When Na3InCl6 [R3] is calculated with HSE, the unit cell volume (hexagonal axes, Z = 3) is 765.6 Å³ and the volume per atom is 25.52 Å³.
We ran BEEF-vdW on Co4 Ge4 Ta3 [Immm] and found that its unit cell volume (Z = 2) is 309.1 Å³ and its volume per atom is 14.05 Å³.
We ran GGA-PBEsol on Ag1 Cl1 Ni1 P1 [R3m] and found that its unit cell volume (hexagonal axes) is 195.9 Å³ and its number of formula units Z is 3.
When Al1 In1 O6 Sc2 [R3] is calculated with MACE-MPA-0 (machine-learned potential), the unit cell volume (hexagonal axes, 30 atoms) is 340.8 Å³ and the volume per atom is 11.36 Å³.